Q: What does DFT (PBEsol) give for GeTe2 (I-42d)?
A: The cell volume (12 atoms) is 379.2 Å³.

Task: estimate the PET-OMat-S (machine-learned potential) result for AlFeH₆ (#148).
Answer: cell volume (hexagonal axes, Z = 3) 169.7 Å³

Q: What does r2SCAN+rVV10 give for Ba2AsS3Br (Pnma)?
A: The cell volume (28 atoms) is 798.8 Å³.

Task: estimate the DFT-LDA result for CdCl₂ (#58).
Answer: cell volume (Z = 2) 137.8 Å³

Task: estimate the GFN1-xTB (tight binding) result for TaW2MoSe8 (P3m1).
Answer: cell volume 227.7 Å³ and number of atoms in the cell 12

Task: estimate the HSE06 hybrid DFT result for AsCa₂Ni₃ (#166).
Answer: cell volume (hexagonal axes) 287.3 Å³ and number of formula units Z 3

Q: What does SevenNet-0 (machine-learned potential) give for MoO₆W (#103)?
A: The cell volume (16 atoms) is 229.8 Å³.

Q: What does r2SCAN meta-GGA give for Cd₈S₃SeTe₄ (#5)?
A: The cell volume (32 atoms) is 974.3 Å³ and the volume per atom is 30.45 Å³.

Q: What does r2SCAN+rVV10+SOC give for LaYNi4In2 (P-6m2)?
A: The cell volume (Z = 1) is 147.6 Å³.

Task: estimate the DFT-LDA result for Al₃Ga₂N₆Sc (#1).
Answer: cell volume (Z = 1) 132.9 Å³

Q: What does PET-MAD-S 1.6 (machine-learned potential) give for AgCd₂GaS₄ (#31)?
A: The cell volume (Z = 2) is 375.1 Å³ and the volume per atom is 23.44 Å³.

Q: What does r2SCAN meta-GGA give for La₄PbTe₃ (#139)?
A: The cell volume is 559.0 Å³ and the number of atoms in the cell is 16.

Q: What does r2SCAN+U give for Cd₂MnO₃ (#157)?
A: The cell volume is 183.1 Å³, the number of atoms in the cell is 12 and the volume per atom is 15.26 Å³.

Q: What does DFT (PBEsol) give for LaPRh (#109)?
A: The cell volume is 239.0 Å³ and the number of atoms in the cell is 12.

Q: What does r2SCAN+rVV10 give for Al₂CuISe₃ (#8)?
A: The cell volume is 348.7 Å³ and the number of atoms in the cell is 14.

Task: estimate the HSE06 hybrid DFT result for GeSb2Se2Te2 (R-3m).
Answer: cell volume (hexagonal axes) 566.7 Å³, number of formula units Z 3 and volume per atom 26.99 Å³

Task: estimate the r2SCAN meta-GGA result for Li2ThGeSe4 (P2/m).
Answer: cell volume 189.7 Å³ and number of formula units Z 1

Q: What does AM05 give for P₄Ru₆Zr (#187)?
A: The cell volume (Z = 1) is 147.0 Å³ and the volume per atom is 13.37 Å³.

Q: What does r2SCAN meta-GGA give for La3Au3Sb4 (I-43d)?
A: The cell volume is 1065 Å³, the number of atoms in the cell is 40 and the volume per atom is 26.62 Å³.

Task: estimate the MACE-MPA-0 (machine-learned potential) result for AlGa₂InP₄ (#160).
Answer: cell volume (hexagonal axes, 48 atoms) 1068 Å³

Q: What does PET-OMAD-S (machine-learned potential) give for As₂W (#139)?
A: The cell volume (Z = 2) is 110.1 Å³ and the volume per atom is 18.35 Å³.

Q: What does MACE-MPA-0 (machine-learned potential) give for Cr₂Ga₄Sc (#139)?
A: The cell volume is 208.3 Å³, the number of atoms in the cell is 14 and the volume per atom is 14.88 Å³.

Q: What does vdW-DF3-opt1 give for AsCa₂ClMg₂Te₂ (#44)?
A: The cell volume is 425.2 Å³ and the number of atoms in the cell is 16.

Task: estimate the DFT-LDA result for Al₂Bi₃Cd₃GaTe₃ (#8).
Answer: cell volume (Z = 2) 768.6 Å³

Task: estimate the DFT (PBEsol) result for AgSn4 (Ccce).
Answer: cell volume 498.0 Å³ and number of atoms in the cell 20

Q: What does DFT (PBEsol) give for HfMgO₆Sc₂ (#146)?
A: The cell volume (hexagonal axes) is 344.3 Å³ and the number of formula units Z is 3.

Q: What does PET-MAD-S 1.6 (machine-learned potential) give for Br₃Cs₂I₃Sn (#160)?
A: The cell volume (hexagonal axes, 27 atoms) is 1110 Å³.

Q: What does r2SCAN+D4 give for GeMo₇S₁₆ (#8)?
A: The cell volume (Z = 2) is 883.2 Å³.

Task: estimate the PBE+U result for F₆MnNiRb (#74).
Answer: cell volume 566.3 Å³ and number of formula units Z 4

Q: What does DFT (PBEsol) give for Th₃Tl₅ (#63)?
A: The cell volume (Z = 4) is 880.2 Å³.

Q: What does r2SCAN meta-GGA give for orthorhombic O₃PbSr (#62)?
A: The cell volume is 295.8 Å³ and the number of atoms in the cell is 20.

Q: What does r2SCAN meta-GGA give for Ga₃Sc₃Zn₂ (#63)?
A: The cell volume (Z = 4) is 575.7 Å³.